Computed values

We ran r2SCAN on Pd8Al2Si in C2/m and found that its R(450 nm) is 50 %, its R(550 nm) is 57 %, its R(633 nm) is 59 % and its R(650 nm) is 59 %.

We ran r2SCAN+rVV10 on K4Y3SbSe8 in R-3m (at 300 K) and found that its median mean free path of heat carriers is 14 nm, its median group velocity of heat-carrying phonons is 1.8 km/s and its median phonon lifetime (heat-carrying modes) is 7.6 ps.

We ran r2SCAN with HSE06 band edges on Al on Si's site in BaSi4O9 in P321 (site 1a at 0 0 0) and found that its (0/-1) acceptor level above the valence band is 1.61 eV and its (0/-1) acceptor level below the conduction band is 4.85 eV.

We ran r2SCAN with hybrid band edges on the GaN–a-Ta0.7Zn0.3O1.49N0.37 interface (remark: a learned potential made the glass) and found that its hole barrier height is 0.212 eV.

We ran r2SCAN on the (0001) surface of Y2Rh3Ge in R-3m (ending in half a plane of Ge over Y) and found that its WF is 3.0 eV.

We ran r2SCAN on CoAlSi in P21/m and found that its stiffness matrix element C44 is 91.8 GPa, its stiffness matrix element C55 is 78.2 GPa, its stiffness matrix element C66 is 78.7 GPa, its stiffness matrix element C15 is -8.7 GPa, its stiffness matrix element C25 is 8.0 GPa and its stiffness matrix element C35 is -14.0 GPa.

When NbMn2Al5 in I4/mmm is calculated with r2SCAN, the Nb 4d orbital occupancy per atom is 4.8, the Nb 4d-band center vs. EF (occupied states) is -2.66 eV, the Mn 3d orbital occupancy per atom is 5.9, the Mn 3d-band center vs. EF (occupied states) is -2.39 eV, the Al 3p orbital occupancy per atom is 2.2 and the Al 3p-band center vs. EF (occupied states) is -4.15 eV.

We ran r2SCAN+rVV10 on Ca6Sb3P(010) in P21/c, No. 14 (top layer Ca, then Ca and CaSb) and found that its Δz of surface Ca (positive away from the slab center) is -0.59 Å.

We ran r2SCAN on Sr2YTaO6 in P21/c (at 600 K) and found that its a-axis lattice thermal conductivity of a single 100 nm grain is 1.6 W m⁻¹ K⁻¹, its lattice thermal conductivity along the b axis within a single 100 nm grain is 1.6 W m⁻¹ K⁻¹ and its lattice contribution to the thermal conductivity along c within one grain of size 100 nm is 1.7 W m⁻¹ K⁻¹.

We ran r2SCAN+rVV10 with HSE06 band edges on the LaN (100)/Bi4Ge3O12 (100) heterojunction and found that its valence band discontinuity ΔEv (positive if higher in LaN) is 3.05 eV and its conduction band discontinuity ΔEc (positive if higher in LaN) is -0.894 eV.

When Sb5Se8 in F-43m, No. 216 is calculated with r2SCAN, the bulk modulus is 30 GPa.

When Pnma NiSi(001) on P21/c La2SiO5(10-1) is calculated with r2SCAN+rVV10, the shortest nearest-neighbour distance across the interface is 1.71 Å and the interfacial dipole is 1.74 eV.

When ThAg2K2Te4 in C2/m, No. 12 is calculated with r2SCAN+rVV10, the Vzz at the K nucleus is -0.31 ×10²¹ V/m², the asymmetry parameter of the electric field gradient at K is 0.53, the magnitude of e²qQ/h at the K site is 0.450 MHz, the position of the highest-frequency peak in the potassium NQR spectrum is 0.235 MHz, the Vzz at the Ag nucleus is 1.86 ×10²¹ V/m² and the asymmetry parameter of the electric field gradient at Ag is 0.47.

We ran r2SCAN+rVV10 on Ba3TeSe2 in P-3m1, No. 164 and found that its hole eff. mass (ab plane) is 0.82 mₑ and its hole effective mass along the c axis is 1.6 mₑ.

We ran r2SCAN + spin-orbit coupling on TlHfS2Cl in P21/m and found that its r2SCAN band gap with spin-orbit coupling is 1.66 eV.

When Ir3Mg in Imm2, No. 44 is calculated with r2SCAN, the average Bader volume of Mg is 4.8 Å^3 and the average Bader volume of Ir is 17.6 Å^3.

In the lab, As2Te3 (C2/m) shows a formation enthalpy of -9 kcal/mol (298 K). We ran r2SCAN+D4 on beta-arsenic(III) telluride in R-3m, No. 166 and found that its enthalpy of formation is 0.0 eV atom⁻¹.

We ran r2SCAN on HfMnGe in I4/mmm and found that its reflectance dip wavelength is 500 nm and its reflectance at the dip is 40 %.

We ran r2SCAN on RhYO3 in Cmcm, No. 63 and found that its Vzz at the Y nucleus is -4.12 ×10²¹ V/m², its asymmetry parameter of the electric field gradient at Y is 0.72, its Vzz at the Rh nucleus is -10.9 ×10²¹ V/m² and its asymmetry parameter of the electric field gradient at Rh is 0.58.

We ran r2SCAN on a chemically disordered alloy of In0.5Lu1.5O3 in Ia-3, No. 206 and found that its average indium–oxygen nearest-neighbour (NN) separation is 2.21 Å and its average lutetium–oxygen nearest-neighbour (NN) separation is 2.23 Å.

When P63mc ZnS(10-10) [4H polytype] on Pnma Sb2Se3(100) is calculated with r2SCAN+rVV10, the interface separation energy is 0.28 J m-2, the shortest nearest-neighbour distance across the interface is 2.51 Å and the interfacial dipole is 0.72 eV.

When Ag2KCs3H6 in P-3m1, No. 164 is calculated with r2SCAN+rVV10, the energy separation between the two highest valence bands is 0.24 eV.

When HfZnGe in I4/mmm is calculated with r2SCAN, the density of states at the Fermi energy is 0.33 per eV per atom.

When PtNb2Se2S4 in C2/m, No. 12 is calculated with r2SCAN+rVV10, the first moment of the normalized platinum partial phonon density of states is 112 cm-1, the first moment of the normalized niobium partial phonon density of states is 205 cm-1, the first moment of the normalized selenium partial phonon density of states is 162 cm-1 and the first moment of the normalized sulfur partial phonon density of states is 288 cm-1.